Computed values

Ta3Ti3WCo5 in #44; PBEsol (remark: another spin order may be lower); total spin moment 4.13 μB per formula unit
NbMoN in #129; PBE; net moment 0.00 μB/formula unit
dibarium nitride in #166; r2SCAN; magnetic moment 0.00 μB per formula unit
ZnMnF4 in P21/c; r2SCAN+U; total spin moment per formula unit 0.00 μB
Mo4InS8 in F-43m; rev-vdW-DF2; total spin moment per formula unit 0.96 μB
TiTaAl2 in #139; PBEsol; total magnetic moment per formula unit 0.00 μB
antiperovskite La3InN; PBE; total spin moment 0.00 μB per formula unit
K5Cu3O4 in P-1; r2SCAN+U; magnetic moment 0.00 μB/formula unit
SnV2S5Te in #156; LDA (remark: another spin order may be lower); magnetic moment 0.58 μB/formula unit
Ti2Ag in #63; optB86b-vdW; magnetic moment per formula unit 0.23 μB
La4RhH8 in #221; r2SCAN; net magnetic moment 0.00 μB/formula unit
Sc18Sn4N17 in #166; r2SCAN+rVV10; net magnetic moment 0.00 μB per formula unit
sodium orthoniobate in #217; r2SCAN+rVV10; magnetic moment 0.00 μB/formula unit
NbO(AsO4) in P4/n; r2SCAN+rVV10; total spin moment per formula unit 0.00 μB
VMn2Sn in #123; PBEsol (remark: doubtful; another spin order may be lower); net moment 2.60 μB/formula unit
RbCuH2 in #227; r2SCAN; total spin moment 0.00 μB/formula unit
caesium tetrafluoroborate in #62; r2SCAN; magnetic moment 0.00 μB per formula unit
CrNi2Al in Pm-3m; r2SCAN (remark: not the ground state); magnetic moment per formula unit 4.03 μB
Sr3FeNb2O9 in P-3m1; PBEsol (remark: another spin order may be lower); magnetic moment 4.00 μB per formula unit
AgAlH4 in #82; r2SCAN; magnetic moment per formula unit 0.00 μB
CeGd2In3 in #123; LDA (remark: another spin order may be lower); net magnetic moment per formula unit 15.11 μB
CrTa18Nb4WS16 in #6; r2SCAN+rVV10 (remark: the magnetic order is undecided); net moment 1.83 μB/formula unit
HfTiZn3 in #63; r2SCAN; net magnetic moment per formula unit 0.66 μB
FeZrSbO6 in #149; r2SCAN+U; net moment per formula unit 0.00 μB
Ba6Ti5OS15 in #20; r2SCAN; magnetic moment per formula unit 0.00 μB
RhPd3Pt8 in #1; r2SCAN; total spin moment per formula unit 4.89 μB
Er2Mo2C3 in C2/m; r2SCAN+rVV10 (remark: 4f moments left out); total spin moment 0.00 μB/formula unit
Ti3Se4 in #12; r2SCAN+rVV10 (remark: the magnetic order is undecided); net moment 0.00 μB/formula unit
CrAlSi in #129; r2SCAN; magnetic moment per formula unit 0.00 μB
AlB2-type chromium diboride; PBEsol (remark: not the ground state); magnetic moment per formula unit 0.48 μB
Y2MgO4 in #227; r2SCAN; magnetic moment 0.00 μB per formula unit
Rb2Tl2In in #139; r2SCAN+rVV10; net moment 0.00 μB/formula unit